formula	symmetry	case	method	remark	result
Cs3SbSe4	Pnma, orthorhombic	-	r²SCAN+rVV10	-	principal component of the electric field gradient at the antimony site 2.57 ×10²¹ V/m²; Sb-site field-gradient asymmetry parameter 0.98; absolute value of eQV_zz/h at the antimony nucleus 33.7 MHz; highest-frequency Sb NQR line 8.95 MHz
Al8SiO14	Pmc2_1, orthorhombic	-	r²SCAN + SOC	-	valence-band spin-splitting energy 1 meV; magnitude of the conduction-band spin splitting 0.00 meV
PaHSeBr	R3m, rhombohedral	-	r²SCAN+rVV10	-	shear elastic modulus 21.2 GPa; E 53.2 GPa; Poisson's ratio 0.26; density 7.15 g/cc; bulk modulus 29.1 GPa; elastic anisotropy (universal index) 4.0
KMoSbO6	Ima2	-	r2SCAN	-	E_f -2.0 eV atom⁻¹
Cu3RuLa2	Cm, monoclinic	-	r2SCAN	-	real relative permittivity (n² − k²) at 633 nm -3.2; imaginary part of the dielectric function at 633 nm 24
Co2NdGe2	I4/mmm, tetragonal	-	r2SCAN	-	bare intraband plasma frequency ħω_p 3.44 eV; ħω of the lowest plasmon 16.78 eV; opaque-surface solar absorptance α_sol 50 %; visible transmittance T_vis at a film thickness of 10 nm 32 %; average interband contribution to Im(ε) in the 800–2500 nm range 24
Au3Ir2Ti3	P-62m, hexagonal	-	r2SCAN	-	imaginary part of the dielectric constant due to interband transitions at 3 eV 17; imaginary part of the dielectric constant due to interband transitions at 5 eV 12
KTiSn2Cl8	P2/m	-	r²SCAN+U+rVV10	-	energy above the convex hull 71 meV per atom; density 2.96 g/cc; SOC-corrected formation energy -1.519 eV atom⁻¹
SnRu2La2	C2/c, monoclinic	-	r2SCAN	-	electron occupation of the 5s subshell per tin atom 1.3; centre of gravity of the occupied Sn 5s states with respect to the Fermi energy -7.83 eV; electron occupation of the 5p subshell per tin atom 2.7; centre of gravity of the occupied Sn 5p states with respect to the Fermi energy -2.65 eV
alpha-quartz germanium dioxide	-	silicon–aluminum complex (SiGe–AlGe)	PBE0	-	(+1/0) thermodynamic transition level above the valence band edge 0.84 eV; acceptor ionization energy (0/-1) 1.89 eV
Al2CoTi	P4/mmm, tetragonal	-	PBEsol	-	lowest Γ-point phonon frequency excluding acoustic modes (imaginary reported as negative) 144.1 cm^-1
CrZrAs2	P-3m1, trigonal	-	r2SCAN	-	absolute value of eQV_zz/h at the chromium nucleus 5.44 MHz; highest-frequency Cr NQR line 2.72 MHz; principal component of the electric field gradient at the arsenic site 1.13 ×10²¹ V/m²; As-site field-gradient asymmetry parameter 0.00; absolute value of eQV_zz/h at the arsenic nucleus 8.50 MHz; highest-frequency As NQR line 4.25 MHz
Ba3SiS5	I4/mcm, tetragonal	at 300 K	r²SCAN+rVV10	-	frequency ω at which the normalized cumulative κL of 100 nm grains reaches 50% 46 cm^-1; frequency ω at which the normalized cumulative κL of 100 nm grains reaches 90% 175 cm^-1
AuPd9Co2	P4/mmm, tetragonal	-	r2SCAN	-	ρ × λ (worst axis) 12.9 ×10⁻¹⁶ Ω m²; degree of transport spin polarisation 28 %
VAg2RbBr6	P1, triclinic	-	r²SCAN+U+rVV10	-	energy above the convex hull 70 meV per atom; density 4.79 g/cc
Au2Cs6ICl2	C2/m, monoclinic	-	HSE06	-	calculated energy band gap 0.0 eV
ZnGdCsO3	Cmcm, orthorhombic	-	r2SCAN	-	absolute value of eQV_zz/h at the gadolinium nucleus 615 MHz; highest-frequency Gd NQR line 320 MHz; principal component of the electric field gradient at the zinc site -9.80 ×10²¹ V/m²; Zn-site field-gradient asymmetry parameter 0.45; absolute value of eQV_zz/h at the zinc nucleus 28.9 MHz; highest-frequency Zn NQR line 8.36 MHz
β-potassium hexafluoroaluminate	-	-	r2SCAN	-	mean Bader atomic volume of potassium 18.9 Å^3; mean Bader atomic volume of aluminum 3.0 Å^3; mean Bader atomic volume of fluorine 15.2 Å^3
Al8Ag2Ni2W3Ru	Fmmm, orthorhombic	on the lattice of RuW3Ni2Cu2Al8	PBEsol	-	bulk modulus K 205 GPa
AgIrPt2	Pmmm, orthorhombic	-	r2SCAN	-	electron-phonon mass enhancement parameter λ 0.488; electron mean free path at 300 K 4.749 nm
Te2P2Se	R-3m, rhombohedral	-	SCAN	doubtful: it includes the strain energy of another functional's geometry	E_f 0.2 eV atom⁻¹
Zn2PdHf	P4/mmm, tetragonal	-	r2SCAN	-	lowest Γ-point phonon frequency excluding acoustic modes (imaginary reported as negative) 83.51 cm^-1
Al5CuPdLa	Imm2, orthorhombic	-	r2SCAN	-	bare intraband plasma frequency ħω_p 4.48 eV; minimum Drude plasma frequency over polarization directions 4.03 eV; ħω of the lowest plasmon 14.41 eV; opaque-surface solar absorptance α_sol 40 %; visible transmittance T_vis at a film thickness of 10 nm 15 %; bandwidth of hyperbolic dispersion 0.00 eV
ZnAl2S4 (zinc thioaluminate)	Pm, monoclinic	-	r2SCAN	-	electron occupation of the 3d subshell per zinc atom 10; mean energy of the filled zinc 3d states measured from the valence band edge -7.25 eV; electron occupation of the 3p subshell per aluminum atom 1.6; electron occupation of the 3p subshell per sulfur atom 4.9; mean energy of the filled sulfur 3p states measured from the valence band edge -3.24 eV
Pnma SrNbO3(010) on P4/nmm BaHfN2(001)	-	-	r²SCAN+rVV10 with HSE06 band edges	this method failed a lab check: a barrier's change between two metals on one substrate	Schottky barrier height for electrons -0.0208 eV; Schottky barrier height for holes 2.16 eV
BeSiN2 (beryllium silicon nitride)	P4_12_12, tetragonal	neon interstitial (Ne_i)	the study of a defect (r²SCAN, against HSE06's band edges)	-	E_f(defect) at EF = (EV + EC)/2 for the most favorable chemical potentials 5.21 eV; interstitial formation energy at mid-gap (elemental reference) 5.21 eV
InB4P3As2	R3m, rhombohedral	at 6 GPa	LDA	-	calculated energy band gap 0.0 eV
RuZnTeO6	P4_2nm, tetragonal	-	r2SCAN	-	absolute value of eQV_zz/h at the ruthenium nucleus 191 MHz; highest-frequency Ru NQR line 57.1 MHz; principal component of the electric field gradient at the tellurium site 4.55 ×10²¹ V/m²; Te-site field-gradient asymmetry parameter 0.79
Pb2GeSe4O12	P2_1/c, monoclinic	-	r2SCAN	-	F_vib(50 K) 64 meV per atom; F_vib(100 K) 61 meV per atom; F_vib(200 K) 49 meV per atom; F_vib(298 K) 29 meV per atom; F_vib(600 K) -70 meV per atom; F_vib(1000 K) -255 meV per atom
Pt2SnS2Se4	C2/m, monoclinic	-	HSE06+D3(BJ)	-	calculated energy band gap 0.5 eV
Cu2InGaS4	I-4	-	r2SCAN	signs depend on the cell's orientation	second-harmonic generation coefficient d31 -21.8 pm/V; second-harmonic generation coefficient d14 -9.00 pm/V
FrCuCm2S4	Cmcm, orthorhombic	-	HSE06	-	calculated energy band gap 1.9 eV